[SevenNet-l3i5 (machine-learned potential)] monoclinic In2CaS3O (space group Cm): unit-cell volume (Z = 2) = 304.8 Å³
[DFT (PBE)] Dy2Cr3Mn9Ge12 (space group P2): volume of the conventional unit cell = 378.8 Å³, number of atoms in the cell = 26
[AM05] LaCu2Al3 (space group P6/mmm): conventional cell volume = 104.0 Å³, number of atoms in the cell = 6
[r²SCAN+rVV10] orthorhombic Sn2Sr4Se9 (space group Pbam): unit cell volume (Z = 4) = 1664 Å³, volume per atom = 27.73 Å³
[DFT-LDA] cubic SrGeS3 (space group Pm-3m): unit cell volume (Z = 1) = 104.4 Å³, volume per atom = 20.89 Å³
[r2SCAN meta-GGA] orthorhombic Sn7Ag5Sr (space group Imm2): unit cell volume (26 atoms) = 623.2 Å³, volume per atom = 23.97 Å³
[SevenNet-0 (machine-learned potential)] orthorhombic ordered PbZr0.5Hf0.5O3 (space group Pmm2): cell volume = 148.9 Å³, number of atoms in the cell = 10
[DFT (PBEsol)] orthorhombic MgB2C2 (space group Pnnm): cell volume V = 91.57 Å³, number of atoms in the cell = 10, volume per atom = 9.157 Å³
[PET-OMat-S (machine-learned potential)] cubic RhRb3H6 (space group Fm-3m): volume of the unit cell (Z = 4) = 678.4 Å³
[r2SCAN meta-GGA] orthorhombic Pd2IrZr3 (space group Cmmm): unit-cell volume = 220.6 Å³, number of atoms in the cell = 12
[PET-OMAD-S (machine-learned potential)] rhombohedral Sb2Te3 (space group R-3c): cell volume V (hexagonal axes) = 1047 Å³, number of formula units Z = 6
[r2SCAN meta-GGA] orthorhombic CuHf3N (space group Cmcm): unit cell volume (20 atoms) = 316.4 Å³
[r²SCAN+rVV10] hexagonal Cs2C9 (space group P6/mmm): conventional cell volume (Z = 2) = 286.9 Å³, volume per atom = 13.04 Å³
[r2SCAN meta-GGA] NbV (space group Pm-3m): unit cell volume = 32.10 Å³, number of formula units Z = 1
[DFT (PBEsol)] PtSnSb (space group Pmn21): unit cell volume (6 atoms) = 138.8 Å³
[r²SCAN+rVV10] Rb2SnS3 (space group Cmc21): conventional cell volume = 736.3 Å³, number of atoms in the cell = 24
[MACE-MPA-0 (machine-learned potential)] trigonal Nb2TiN3 (space group P-3m1): unit cell volume = 62.69 Å³, number of formula units Z = 1
[MACE-MPA-0 (machine-learned potential)] tetragonal Mn4HfAs2 (space group P42/mnm): cell volume V = 189.8 Å³, number of formula units Z = 2
[r2SCAN meta-GGA] monoclinic Sc4In3TlO8 (space group Pm): conventional cell volume (Z = 1) = 274.4 Å³
[DFT (PBEsol)] monoclinic AuAsTe (space group C2/m): unit cell volume (12 atoms) = 292.8 Å³
[r²SCAN+rVV10] K2MgSiS4 (space group I-42m): volume of the unit cell (16 atoms) = 366.4 Å³
[RPBE] orthorhombic perovskite TiBaO3: volume of the conventional unit cell = 140.3 Å³, number of formula units Z = 2
[r2SCAN meta-GGA] tetragonal SrK2P4O12 (space group I-4): volume of the unit cell = 562.8 Å³, number of formula units Z = 2
[HSE06 hybrid DFT] monoclinic ordered Hf0.5Ti1.5MoC2N (space group C2): cell volume V = 245.9 Å³, number of atoms in the cell = 24
[PET-OMat-S+D3(BJ) (machine-learned potential)] AlGaHfMoO8 (space group Cm): unit-cell volume (24 atoms) = 297.8 Å³, volume per atom = 12.41 Å³
[r²SCAN+U] cubic Sc2Mn2SiF6 (space group Fd-3m): unit cell volume = 1414 Å³, number of formula units Z = 8
[r2SCAN meta-GGA] rock-salt GeSe: volume of the conventional unit cell = 176.2 Å³, number of atoms in the cell = 8
[r²SCAN+D3(BJ)] trigonal In2CAt2 (space group P-3m1): cell volume V = 131.1 Å³, number of atoms in the cell = 5
[HISS] WTa5Al2 (space group P-4m2): volume of the unit cell (Z = 1) = 135.6 Å³, volume per atom = 16.94 Å³
[DFT (PBEsol)] tetragonal RhMnHf2 (space group P4/mmm): conventional cell volume (Z = 1) = 63.47 Å³
[r2SCAN meta-GGA] cubic Bi2Pd3S2 (space group I213): volume of the unit cell (Z = 4) = 590.2 Å³
[HSEsol] monoclinic Mn2MoSi (space group C2/m): volume of the unit cell = 91.72 Å³, number of formula units Z = 2